compound	space group	theory	result
ScAlCO	P6_3mc, no. 186	r2SCAN	hull distance 0.0 meV per atom; cohesive energy of the solid 6.45 eV/atom; density ρ 3.58 g/cm^3
SrPd4In2	I4/mcm, no. 140	r2SCAN	L* 79; CIELAB a* 0.00; yellowness (b*) 10; CIELAB chroma 10